[WC] Al3InP4 (#215): unit-cell volume = 175.2 Å³, number of atoms in the cell = 8
[DFT (r2SCAN)] chalcopyrite zinc silicon phosphide (#122): volume of the unit cell = 302.6 Å³, number of atoms in the cell = 16
[optB86b-vdW] Ge3Se5F2 (#4): unit cell volume = 993.2 Å³, number of formula units Z = 4, volume per atom = 24.83 Å³
[OFR2] Ta2Al3Ti2 (#166): unit cell volume (hexagonal axes, 21 atoms) = 340.2 Å³